Calculated properties

We ran DFT (r2SCAN) on HfRhPd<sub>2</sub> (P4/mmm) and found that its field gradient Vzz (Hf) is 2.46 ×10²¹ V/m², its field gradient's asymmetry (Hf) is 0.00, its quadrupole coupling size (Hf) is 201 MHz, its highest NQR line (Hf) is 43.0 MHz, its field gradient Vzz (Rh) is -5.38 ×10²¹ V/m² and its field gradient's asymmetry (Rh) is 0.00.